Computed values

1. InSe2 in C2/m: r²SCAN with spin–orbit coupling (remark: The undoped crystal's own electrons and holes change the coefficient by 10 μV/K or more up to 10¹⁸ per cm³ at 600 K and up to 10¹⁹ at 900 K, and the second set's often at heavier doping and lower temperature too. Those values, of which some even have their sign reversed, hang on the gap, and on giving electrons and holes the same relaxation time. r2SCAN usually makes a gap too narrow. HSE06 gives these bands a gap of 0.87 eV) intrinsic σ/τ at room temperature 8.8e-05 ×10¹⁸ per Ω m s, intrinsic σ/τ at 600 K 0.036 ×10¹⁸ per Ω m s, intrinsic σ/τ at 900 K 0.34 ×10¹⁸ per Ω m s
2. AuScSi in P-6m2: r²SCAN with spin–orbit coupling (remark: The undoped crystal's own electrons and holes change the coefficient by 10 μV/K or more up to 10²⁰ per cm³ at 300 K, up to 10²⁰ at 600 K and up to 10²⁰ at 900 K, and the second set's often at heavier doping and lower temperature too. Those values, of which some even have their sign reversed, hang on the overlap, and on giving electrons and holes the same relaxation time. r2SCAN can close a real gap. HSE06 gives these bands no gap) intrinsic σ/τ at room temperature 42 ×10¹⁸ per Ω m s, intrinsic σ/τ at 600 K 45 ×10¹⁸ per Ω m s, intrinsic σ/τ at 900 K 51 ×10¹⁸ per Ω m s
3. ErBi2O4Br in P4/mmm: r²SCAN with spin–orbit coupling ratio of a-axis electrical conductivity to relaxation time at 900 K without doping 0.00029 ×10¹⁸ per Ω m s, conductivity-to-relaxation-time ratio (undoped, c direction, 900 K) 0.00018 ×10¹⁸ per Ω m s
4. La3Cu3Sb4 in I-43d: r²SCAN with spin–orbit coupling (remark: The undoped crystal's own electrons and holes change the coefficient by 10 μV/K or more up to 10¹⁹ per cm³ at 600 K and up to 10²⁰ at 900 K, and the second set's often at heavier doping and lower temperature too. Those values, of which some even have their sign reversed, hang on the gap, and on giving electrons and holes the same relaxation time. r2SCAN usually makes a gap too narrow. HSE06 gives these bands a gap of 0.40 eV) intrinsic σ/τ at room temperature 0.0064 ×10¹⁸ per Ω m s, intrinsic σ/τ at 600 K 0.33 ×10¹⁸ per Ω m s, intrinsic σ/τ at 900 K 1.5 ×10¹⁸ per Ω m s
5. Hg2ZnTe3 in Cc: r²SCAN with spin–orbit coupling (remark: The undoped crystal's own electrons and holes change the coefficient by 10 μV/K or more up to 10¹⁹ per cm³ at 300 K, up to 10¹⁹ at 600 K and up to 10²⁰ at 900 K, and the second set's often at heavier doping and lower temperature too. Those values, of which some even have their sign reversed, hang on the gap, and on giving electrons and holes the same relaxation time. r2SCAN usually makes a gap too narrow. HSE06 gives these bands a gap of 0.38 eV) intrinsic conductivity normalised by the scattering time τ along the axis of highest σ at room temperature 0.35 ×10¹⁸ per Ω m s, intrinsic conductivity normalised by the scattering time τ along the axis of highest σ at 600 K 0.94 ×10¹⁸ per Ω m s, intrinsic conductivity normalised by the scattering time τ along the axis of highest σ at 900 K 1.8 ×10¹⁸ per Ω m s, undoped electrical conductivity over relaxation time along the second principal axis at room temperature 0.33 ×10¹⁸ per Ω m s, undoped electrical conductivity over relaxation time along the second principal axis at 600 K 0.89 ×10¹⁸ per Ω m s, undoped electrical conductivity over relaxation time along the second principal axis at 900 K 1.7 ×10¹⁸ per Ω m s
6. AuPS4 in P-1: HSE06 with spin–orbit coupling intrinsic σ/τ at 900 K 4.7e-05 ×10¹⁸ per Ω m s
7. TaRhO4 in I4_1md: r²SCAN with spin–orbit coupling (remark: The undoped crystal's own electrons and holes change the coefficient by 10 μV/K or more up to 10¹⁸ per cm³ at 900 K, and the second set's often at heavier doping and lower temperature too. Those values hang on the gap, and on giving electrons and holes the same relaxation time. r2SCAN usually makes a gap too narrow. HSE06 gives these bands a gap of 2.72 eV) ratio of a-axis electrical conductivity to relaxation time at 600 K without doping 3e-05 ×10¹⁸ per Ω m s, ratio of a-axis electrical conductivity to relaxation time at 900 K without doping 0.0034 ×10¹⁸ per Ω m s, conductivity-to-relaxation-time ratio (undoped, c direction, 600 K) 4e-05 ×10¹⁸ per Ω m s, conductivity-to-relaxation-time ratio (undoped, c direction, 900 K) 0.0045 ×10¹⁸ per Ω m s
8. AuAgBaGeSe4 in C2: HSE06 with spin–orbit coupling intrinsic conductivity normalised by the scattering time τ along the axis of highest σ at 600 K 0.0012 ×10¹⁸ per Ω m s, intrinsic conductivity normalised by the scattering time τ along the axis of highest σ at 900 K 0.032 ×10¹⁸ per Ω m s, undoped electrical conductivity over relaxation time along the second principal axis at 600 K 0.0010 ×10¹⁸ per Ω m s, undoped electrical conductivity over relaxation time along the second principal axis at 900 K 0.025 ×10¹⁸ per Ω m s, smallest principal value of intrinsic σ/τ at 600 K 0.00086 ×10¹⁸ per Ω m s, smallest principal value of intrinsic σ/τ at 900 K 0.022 ×10¹⁸ per Ω m s
9. Sn2Hg2Sr in C2/m: r²SCAN with spin–orbit coupling (remark: The undoped crystal's own electrons and holes change the coefficient by 10 μV/K or more up to 10²¹ per cm³ at 300 K, up to 10²¹ at 600 K and up to 10²¹ at 900 K, and the second set's often at heavier doping and lower temperature too. Those values, of which some even have their sign reversed, hang on the overlap, and on giving electrons and holes the same relaxation time. r2SCAN can close a real gap) intrinsic conductivity normalised by the scattering time τ along the axis of highest σ at room temperature 170 ×10¹⁸ per Ω m s, intrinsic conductivity normalised by the scattering time τ along the axis of highest σ at 600 K 160 ×10¹⁸ per Ω m s, intrinsic conductivity normalised by the scattering time τ along the axis of highest σ at 900 K 160 ×10¹⁸ per Ω m s, undoped electrical conductivity over relaxation time along the second principal axis at room temperature 160 ×10¹⁸ per Ω m s, undoped electrical conductivity over relaxation time along the second principal axis at 600 K 160 ×10¹⁸ per Ω m s, undoped electrical conductivity over relaxation time along the second principal axis at 900 K 160 ×10¹⁸ per Ω m s
10. Tl3SbS3 in R3m: r²SCAN with spin–orbit coupling (remark: The undoped crystal's own electrons and holes change the coefficient by 10 μV/K or more up to 10¹⁸ per cm³ at 900 K, and the second set's often at heavier doping and lower temperature too. Those values hang on the gap, and on giving electrons and holes the same relaxation time. r2SCAN usually makes a gap too narrow. HSE06 gives these bands a gap of 1.58 eV) intrinsic σ/τ at 900 K 0.0036 ×10¹⁸ per Ω m s
11. SnCdCu2Te3S in Cm: HSE06 with spin–orbit coupling intrinsic conductivity normalised by the scattering time τ along the axis of highest σ at room temperature 7.9e-06 ×10¹⁸ per Ω m s, intrinsic conductivity normalised by the scattering time τ along the axis of highest σ at 600 K 0.0099 ×10¹⁸ per Ω m s, intrinsic conductivity normalised by the scattering time τ along the axis of highest σ at 900 K 0.14 ×10¹⁸ per Ω m s, undoped electrical conductivity over relaxation time along the second principal axis at room temperature 6e-06 ×10¹⁸ per Ω m s, undoped electrical conductivity over relaxation time along the second principal axis at 600 K 0.0079 ×10¹⁸ per Ω m s, undoped electrical conductivity over relaxation time along the second principal axis at 900 K 0.11 ×10¹⁸ per Ω m s
12. GeIrTe in P2_1/c: HSE06 with spin–orbit coupling intrinsic conductivity normalised by the scattering time τ along the axis of highest σ at 600 K 3.7e-05 ×10¹⁸ per Ω m s, intrinsic conductivity normalised by the scattering time τ along the axis of highest σ at 900 K 0.0059 ×10¹⁸ per Ω m s, undoped electrical conductivity over relaxation time along the second principal axis at 600 K 2e-05 ×10¹⁸ per Ω m s, undoped electrical conductivity over relaxation time along the second principal axis at 900 K 0.0037 ×10¹⁸ per Ω m s, smallest principal value of intrinsic σ/τ at 900 K 0.0025 ×10¹⁸ per Ω m s
13. Bi4Te5S in Cm: HSE06 with spin–orbit coupling smallest principal value of intrinsic σ/τ at room temperature 0.18 ×10¹⁸ per Ω m s, smallest principal value of intrinsic σ/τ at 600 K 0.64 ×10¹⁸ per Ω m s, smallest principal value of intrinsic σ/τ at 900 K 1.4 ×10¹⁸ per Ω m s
14. BiAlPd2Zr2 in I-42d: HSE06 with spin–orbit coupling intrinsic σ/τ at 600 K 0.012 ×10¹⁸ per Ω m s, intrinsic σ/τ at 900 K 0.23 ×10¹⁸ per Ω m s
15. AuLaBaTe3 in Cmcm: r²SCAN with spin–orbit coupling (remark: The undoped crystal's own electrons and holes change the coefficient by 10 μV/K or more up to 10¹⁸ per cm³ at 900 K, and the second set's often at heavier doping and lower temperature too. Those values hang on the gap, and on giving electrons and holes the same relaxation time. r2SCAN usually makes a gap too narrow. HSE06 gives these bands a gap of 1.17 eV) ratio of a-axis electrical conductivity to relaxation time at 600 K without doping 0.00046 ×10¹⁸ per Ω m s, ratio of a-axis electrical conductivity to relaxation time at 900 K without doping 0.020 ×10¹⁸ per Ω m s, b-axis electrical conductivity per relaxation time σ/τ of the undoped material at 600 K 0.00018 ×10¹⁸ per Ω m s, b-axis electrical conductivity per relaxation time σ/τ of the undoped material at 900 K 0.0083 ×10¹⁸ per Ω m s, conductivity-to-relaxation-time ratio (undoped, c direction, 600 K) 0.00020 ×10¹⁸ per Ω m s, conductivity-to-relaxation-time ratio (undoped, c direction, 900 K) 0.0091 ×10¹⁸ per Ω m s
16. Zn2Ca2As3 in C2/m: HSE06 with spin–orbit coupling intrinsic conductivity normalised by the scattering time τ along the axis of highest σ at 600 K 0.0061 ×10¹⁸ per Ω m s, intrinsic conductivity normalised by the scattering time τ along the axis of highest σ at 900 K 0.14 ×10¹⁸ per Ω m s, undoped electrical conductivity over relaxation time along the second principal axis at 600 K 0.0032 ×10¹⁸ per Ω m s, undoped electrical conductivity over relaxation time along the second principal axis at 900 K 0.068 ×10¹⁸ per Ω m s, smallest principal value of intrinsic σ/τ at 600 K 0.00066 ×10¹⁸ per Ω m s, smallest principal value of intrinsic σ/τ at 900 K 0.014 ×10¹⁸ per Ω m s
17. γ-palladium(II) chloride: r²SCAN with spin–orbit coupling (remark: The undoped crystal's own electrons and holes change the coefficient by 10 μV/K or more up to 10¹⁸ per cm³ at 600 K and up to 10¹⁹ at 900 K, and the second set's often at heavier doping and lower temperature too. Those values, of which some even have their sign reversed, hang on the gap, and on giving electrons and holes the same relaxation time. r2SCAN usually makes a gap too narrow. HSE06 gives these bands a gap of 2.08 eV) intrinsic conductivity normalised by the scattering time τ along the axis of highest σ at 600 K 0.0054 ×10¹⁸ per Ω m s, intrinsic conductivity normalised by the scattering time τ along the axis of highest σ at 900 K 0.14 ×10¹⁸ per Ω m s, undoped electrical conductivity over relaxation time along the second principal axis at 600 K 0.0030 ×10¹⁸ per Ω m s, undoped electrical conductivity over relaxation time along the second principal axis at 900 K 0.070 ×10¹⁸ per Ω m s, smallest principal value of intrinsic σ/τ at 600 K 0.0029 ×10¹⁸ per Ω m s, smallest principal value of intrinsic σ/τ at 900 K 0.070 ×10¹⁸ per Ω m s
18. In2S3 in I41/amd: r²SCAN with spin–orbit coupling intrinsic σ/τ at 900 K 0.0017 ×10¹⁸ per Ω m s
19. Cu2HgSnTe3Se in Cm: r²SCAN with spin–orbit coupling (remark: The undoped crystal's own electrons and holes change the coefficient by 10 μV/K or more up to 10²⁰ per cm³ at 300 K, up to 10²⁰ at 600 K and up to 10²⁰ at 900 K, and the second set's often at heavier doping and lower temperature too. Those values, of which some even have their sign reversed, hang on the overlap, and on giving electrons and holes the same relaxation time. r2SCAN can close a real gap. HSE06 gives these bands a gap of 0.15 eV) smallest principal value of intrinsic σ/τ at room temperature 6.0 ×10¹⁸ per Ω m s, smallest principal value of intrinsic σ/τ at 600 K 7.8 ×10¹⁸ per Ω m s, smallest principal value of intrinsic σ/τ at 900 K 11 ×10¹⁸ per Ω m s
20. ordered Mg0.5Cd0.5GeP2 in I-4: r²SCAN with spin–orbit coupling intrinsic σ/τ at 900 K 0.00026 ×10¹⁸ per Ω m s
21. AlSiS in R-3m: HSE06 with spin–orbit coupling intrinsic σ/τ at 900 K 0.0015 ×10¹⁸ per Ω m s
22. VCuO4 in Imma: r²SCAN with spin–orbit coupling (remark: The undoped crystal's own electrons and holes change the coefficient by 10 μV/K or more up to 10¹⁹ per cm³ at 600 K and up to 10²⁰ at 900 K, and the second set's often at heavier doping and lower temperature too. Those values hang on the gap, and on giving electrons and holes the same relaxation time. r2SCAN usually makes a gap too narrow. HSE06 gives these bands a gap of 1.88 eV) intrinsic σ/τ at room temperature 0.0011 ×10¹⁸ per Ω m s, intrinsic σ/τ at 600 K 0.22 ×10¹⁸ per Ω m s, intrinsic σ/τ at 900 K 1.5 ×10¹⁸ per Ω m s
23. MgCd4O5 in I4/m: r²SCAN with spin–orbit coupling (remark: The undoped crystal's own electrons and holes change the coefficient by 10 μV/K or more up to 10¹⁹ per cm³ at 600 K and up to 10²⁰ at 900 K, and the second set's often at heavier doping and lower temperature too. Those values, of which some even have their sign reversed, hang on the gap, and on giving electrons and holes the same relaxation time. r2SCAN usually makes a gap too narrow. HSE06 gives these bands a gap of 1.33 eV) ratio of a-axis electrical conductivity to relaxation time at 600 K without doping 0.072 ×10¹⁸ per Ω m s, ratio of a-axis electrical conductivity to relaxation time at 900 K without doping 0.65 ×10¹⁸ per Ω m s, conductivity-to-relaxation-time ratio (undoped, c direction, 600 K) 0.089 ×10¹⁸ per Ω m s, conductivity-to-relaxation-time ratio (undoped, c direction, 900 K) 0.81 ×10¹⁸ per Ω m s
24. Al3AgAs2Se2 in P-4m2: r²SCAN with spin–orbit coupling intrinsic σ/τ at 900 K 0.00033 ×10¹⁸ per Ω m s
25. ordered W0.5Mo0.5Se2 in P-3m1: r²SCAN with spin–orbit coupling (remark: The undoped crystal's own electrons and holes change the coefficient by 10 μV/K or more up to 10¹⁸ per cm³ at 900 K, and the second set's often at heavier doping and lower temperature too. Those values hang on the gap, and on giving electrons and holes the same relaxation time. r2SCAN usually makes a gap too narrow. HSE06 gives these bands a gap of 1.31 eV) ratio of a-axis electrical conductivity to relaxation time at 600 K without doping 0.0010 ×10¹⁸ per Ω m s, ratio of a-axis electrical conductivity to relaxation time at 900 K without doping 0.041 ×10¹⁸ per Ω m s
26. CuSrTeF in P4/nmm: r²SCAN with spin–orbit coupling intrinsic σ/τ at 900 K 0.00017 ×10¹⁸ per Ω m s
27. copper aluminum ditelluride in Pm: r²SCAN with spin–orbit coupling (remark: The undoped crystal's own electrons and holes change the coefficient by 10 μV/K or more up to 10¹⁸ per cm³ at 900 K, and the second set's often at heavier doping and lower temperature too. Those values hang on the gap, and on giving electrons and holes the same relaxation time. r2SCAN usually makes a gap too narrow. HSE06 gives these bands a gap of 1.30 eV) intrinsic σ/τ at 600 K 0.00043 ×10¹⁸ per Ω m s, intrinsic σ/τ at 900 K 0.019 ×10¹⁸ per Ω m s
28. Zr2SbP in P63/mmc: HSE06 with spin–orbit coupling ratio of a-axis electrical conductivity to relaxation time at room temperature without doping 130 ×10¹⁸ per Ω m s, ratio of a-axis electrical conductivity to relaxation time at 600 K without doping 140 ×10¹⁸ per Ω m s, ratio of a-axis electrical conductivity to relaxation time at 900 K without doping 150 ×10¹⁸ per Ω m s, conductivity-to-relaxation-time ratio (undoped, c direction, 300 K) 93 ×10¹⁸ per Ω m s, conductivity-to-relaxation-time ratio (undoped, c direction, 600 K) 97 ×10¹⁸ per Ω m s, conductivity-to-relaxation-time ratio (undoped, c direction, 900 K) 110 ×10¹⁸ per Ω m s
29. ZrGeTe in P4/nmm: HSE06 with spin–orbit coupling ratio of a-axis electrical conductivity to relaxation time at room temperature without doping 370 ×10¹⁸ per Ω m s, ratio of a-axis electrical conductivity to relaxation time at 600 K without doping 370 ×10¹⁸ per Ω m s, ratio of a-axis electrical conductivity to relaxation time at 900 K without doping 360 ×10¹⁸ per Ω m s, conductivity-to-relaxation-time ratio (undoped, c direction, 300 K) 31 ×10¹⁸ per Ω m s, conductivity-to-relaxation-time ratio (undoped, c direction, 600 K) 31 ×10¹⁸ per Ω m s, conductivity-to-relaxation-time ratio (undoped, c direction, 900 K) 31 ×10¹⁸ per Ω m s
30. SnBeAg2Se4 in I-42m: r²SCAN with spin–orbit coupling (remark: The undoped crystal's own electrons and holes change the coefficient by 10 μV/K or more up to 10¹⁸ per cm³ at 300 K, up to 10¹⁹ at 600 K and up to 10²⁰ at 900 K, and the second set's often at heavier doping and lower temperature too. Those values, of which some even have their sign reversed, hang on the gap, and on giving electrons and holes the same relaxation time. r2SCAN usually makes a gap too narrow. HSE06 gives these bands a gap of 0.64 eV) ratio of a-axis electrical conductivity to relaxation time at room temperature without doping 0.087 ×10¹⁸ per Ω m s, ratio of a-axis electrical conductivity to relaxation time at 600 K without doping 0.97 ×10¹⁸ per Ω m s, ratio of a-axis electrical conductivity to relaxation time at 900 K without doping 2.9 ×10¹⁸ per Ω m s, conductivity-to-relaxation-time ratio (undoped, c direction, 300 K) 0.030 ×10¹⁸ per Ω m s, conductivity-to-relaxation-time ratio (undoped, c direction, 600 K) 0.37 ×10¹⁸ per Ω m s, conductivity-to-relaxation-time ratio (undoped, c direction, 900 K) 1.1 ×10¹⁸ per Ω m s
31. ordered ZnSn0.5Ge0.5N2 in I-4: r²SCAN with spin–orbit coupling (remark: The undoped crystal's own electrons and holes change the coefficient by 10 μV/K or more up to 10¹⁸ per cm³ at 900 K, and the second set's often at heavier doping and lower temperature too. Those values hang on the gap, and on giving electrons and holes the same relaxation time. r2SCAN usually makes a gap too narrow. HSE06 gives these bands a gap of 2.03 eV) ratio of a-axis electrical conductivity to relaxation time at 900 K without doping 0.0089 ×10¹⁸ per Ω m s, conductivity-to-relaxation-time ratio (undoped, c direction, 900 K) 0.0092 ×10¹⁸ per Ω m s
32. PbAgTb in P6_3mc: r²SCAN with spin–orbit coupling (remark: The undoped crystal's own electrons and holes change the coefficient by 10 μV/K or more up to 10²⁰ per cm³ at 300 K, up to 10²⁰ at 600 K and up to 10²¹ at 900 K, and the second set's often at heavier doping and lower temperature too. Those values, of which some even have their sign reversed, hang on the overlap, and on giving electrons and holes the same relaxation time. r2SCAN can close a real gap. In the DFT code and without spin-orbit coupling, HSE06 gives these bands no gap) intrinsic σ/τ at room temperature 60 ×10¹⁸ per Ω m s, intrinsic σ/τ at 600 K 60 ×10¹⁸ per Ω m s, intrinsic σ/τ at 900 K 61 ×10¹⁸ per Ω m s